Computed values

- rhombohedral In5Ga3NAs7 (space group R3, #146): r²SCAN volume of the unit cell (hexagonal axes, 48 atoms) 1083 Å³
- tetragonal Zr2Ru3In (space group P4/mmm, #123): HSE06 unit cell volume (6 atoms) 101.0 Å³
- tetragonal Nb4N5 (space group I-4m2, #119): r²SCAN conventional cell volume 189.7 Å³, number of formula units Z 2, volume per atom 10.54 Å³
- rhombohedral Ga4AsBi3 (space group R3m, #160): optPBE-vdW conventional cell volume (hexagonal axes, 24 atoms) 753.5 Å³
- YInN2 (space group Pm): PBEsol volume of the unit cell 161.1 Å³, number of formula units Z 3, volume per atom 13.43 Å³
- trigonal BaIrRhO6 (space group P312, #149): r²SCAN volume of the unit cell 134.1 Å³, number of atoms in the cell 9, volume per atom 14.90 Å³
- Ta2NbW2Mo4 (space group C2/m): r²SCAN unit cell volume 295.8 Å³, number of formula units Z 2
- rhombohedral Hf3V2O10 (space group R-3m, #166): PBEsol volume of the conventional unit cell (hexagonal axes) 441.1 Å³, number of atoms in the cell 45
- monoclinic Ca2GeS4 (space group P2_1/m, #11): PBEsol unit-cell volume (14 atoms) 310.8 Å³
- monoclinic lithium zirconium oxide: r2SCAN+rVV10 volume of the conventional unit cell 239.8 Å³, number of formula units Z 4, volume per atom 9.990 Å³
- cubic KBaAs (space group F-43m, #216): LDA volume of the unit cell 439.7 Å³, number of atoms in the cell 12, volume per atom 36.64 Å³
- Ti4C3Si (space group Pmm2): HSE06 unit-cell volume 97.67 Å³, number of formula units Z 1
- monoclinic Tl2CuAsO4 (space group P2_1, #4): r2SCAN+U volume of the unit cell (Z = 2) 275.4 Å³
- tetragonal PbBeS2 (space group I4/mcm, #140): LDA unit cell volume (Z = 4) 291.6 Å³
- rhombohedral Ba2PI (space group R-3m, #166): HSE06 cell volume V (hexagonal axes) 488.8 Å³, number of atoms in the cell 12
- CsAtCl2 (space group R-3m): r2SCAN+rVV10 unit-cell volume (hexagonal axes, Z = 3) 425.4 Å³
- rhombohedral In2Ga2As3P (space group R3m, #160): PBEsol unit cell volume (hexagonal axes, 24 atoms) 600.5 Å³, volume per atom 25.02 Å³
- NaCl-type baria: rVV10 volume of the conventional unit cell 173.4 Å³, number of atoms in the cell 8
- Zr2AlC MAX phase (space group P63/mmc): r²SCAN conventional cell volume (8 atoms) 139.1 Å³
- tetragonal CsNaLiTaS4 (space group I-4, #82): rev-vdW-DF2 cell volume (16 atoms) 446.0 Å³
- orthorhombic Re2NiSn3 (space group Cmmm, #65): PBEsol unit-cell volume (Z = 2) 229.0 Å³
- full-Heusler Mn2TiSi: r²SCAN unit cell volume (16 atoms) 190.1 Å³
- orthorhombic AgZnInTe3 (space group C222_1, #20): r2SCAN+rVV10 conventional cell volume (24 atoms) 757.4 Å³, volume per atom 31.56 Å³
- rhombohedral In3Al2N2Sb3 (space group R3m, #160): r²SCAN volume of the conventional unit cell (hexagonal axes) 727.7 Å³, number of formula units Z 3, volume per atom 24.26 Å³